DFT results

formula & functional & result \\
\hline
LiTl(111) (Pm-3m) on Bi2Te2S(0001) (R-3m), fit 2 & r2SCAN+rVV10 & shortest distance across 2.62 Å; interface dipole -0.813 eV \\
Mo2N(001) (I41/amd) on NbP(001) (I41md) & r2SCAN+rVV10 & shortest distance across 2.25 Å \\
TiSi2(021) (Cmcm) on CaF2(111) (Fm-3m) & r2SCAN+rVV10 & shortest distance across 1.78 Å; interface dipole 0.97 eV \\
Pd(100) (Fm-3m) on Y3Al5O12(100) (Ia-3d) & r2SCAN+rVV10 & shortest distance across 2.03 Å; interface dipole 0.831 eV \\
NbB2(10-11) (P6/mmm) on AgGaS2(101) (I-42d) & r2SCAN+rVV10 & shortest distance across 1.89 Å; interface dipole -0.01 eV \\
MgAl2O4(100) (Fd-3m) on BaSnO3(100) (Pm-3m) & r2SCAN+rVV10 & shortest distance across 1.90 Å \\
MoO2(100) (P42/mnm) on SiC2N4(100) (Pn-3m), fit 4 & r2SCAN+rVV10 & shortest distance across 1.63 Å \\
VN(100) (Fm-3m) on CaCrO4(101) (I41/amd) & r2SCAN+rVV10 & shortest distance across 1.95 Å; interface dipole 0.18 eV \\
Y2BiO2(103) (I4/mmm) on Ba3Nb2O8(01-12) (R-3m) & r2SCAN+rVV10 & shortest distance across 2.19 Å; interface dipole 1.05 eV \\
P-4m2 InGaAs2(100) [zincblende (110)] on P3221 SiO2(01-11) & r2SCAN+rVV10 & shortest distance across 1.80 Å \\
C2/m CuAl(11-2) on F-43m HfPdSn(110) & r2SCAN+rVV10 & shortest distance across 2.50 Å; interface dipole 0.13 eV \\
Sb2Te(0001) (P-3m1) on SrCuAs(11-20) (P63/mmc) & r2SCAN+rVV10 & shortest distance across 2.77 Å; interface dipole 0.841 eV \\
ScPd3(100) (Pm-3m) on MgSe(100) (Fm-3m) & r2SCAN+rVV10 & shortest distance across 2.86 Å; interface dipole 0.89 eV \\
NbSe2(0001) (P63/mmc) on RbErS2(0001) (R-3m) & r2SCAN+rVV10 & shortest distance across 3.32 Å; interface dipole 4.03 eV \\
F-43m GaSb(100) on F-43m InAs(100), fit 3 & r2SCAN+rVV10 & shortest distance across 2.49 Å \\
NiS(02-21) (R3m) on InBO3(10-11) (R-3c) & r2SCAN+rVV10 & shortest distance across 1.95 Å; interface dipole 0.658 eV \\
Hf2Ge(101) (I4/mcm) on RbTmO2(10-11) (R-3m) & r2SCAN+rVV10 & shortest distance across 1.96 Å; interface dipole 4.56 eV \\
SnNb2O6(100) (C2/c) on Si2N2O(100) (Cmc21) & r2SCAN+rVV10 & shortest distance across 2.07 Å \\
C2/m Ni3Sn4(100) on P212121 GeF2(100) & r2SCAN+rVV10 & shortest distance across 2.00 Å \\
P4/mmm Ba2Nb5O9(001) on I-4 ZnGa2Te4(100) & r2SCAN+rVV10 & shortest distance across 3.19 Å; interface dipole -3.85 eV \\
Fd-3m MgAl2O4(100) on Fd-3m Si(100), fit 2 & r2SCAN+rVV10 & shortest distance across 1.74 Å \\
C(111) (Fd-3m) on Sb2Te3(0001) (R-3m) & r2SCAN+rVV10 & shortest distance across 2.46 Å \\
GaP(100) (F-43m) on ZnAl2Te4(100) (I-4) & r2SCAN+rVV10 & shortest distance across 2.28 Å \\
TiAl(101) (P4/mmm) on OsSb2(010) (Pnnm) & r2SCAN+rVV10 & shortest distance across 2.58 Å; interface dipole -0.24 eV \\
Pb2ZrTiO6(100) (I4mm) [perovskite (110)] on BaTiO3(110) (P4mm), fit 3 & r2SCAN+rVV10 & shortest distance across 1.91 Å \\
Cu(111) (Fm-3m) on Ag3AsS3(11-20) (R3c) & r2SCAN+rVV10 & shortest distance across 2.31 Å; interface dipole 0.39 eV \\
Al(100) (Fm-3m) on Sr2In2O5(100) (Ima2) & r2SCAN+rVV10 & shortest distance across 1.70 Å; interface dipole 0.64 eV \\
NiSi(111) (Pnma) on KPrS2(10-14) (R-3m) & r2SCAN+rVV10 & shortest distance across 2.18 Å; interface dipole 1.18 eV \\
LaPb3(100) (Pm-3m) on AgCl(100) (Fm-3m) & r2SCAN+rVV10 & shortest distance across 2.79 Å; interface dipole -0.87 eV \\
InTe(111) (Fm-3m) on BaCu2O2(100) (I41/amd) & r2SCAN+rVV10 & shortest distance across 2.14 Å; interface dipole 0.88 eV \\
Cu(100) (Fm-3m) on CoAsS(010) (Pca21) & r2SCAN+rVV10 & shortest distance across 2.27 Å; interface dipole -0.501 eV \\
Bi(0001) (R-3m) on SiC2N4(111) (Pn-3m) & r2SCAN+rVV10 & shortest distance across 2.38 Å \\